Computed values

1. Mn3Ir (I4/mmm), +2.4% biaxial strain in the (001) plane: PBEsol+DMFT γ 42.64 mJ/(mol K²)
2. VNi5 (#65): PBEsol+DMFT γ 19.086 mJ/(mol K²)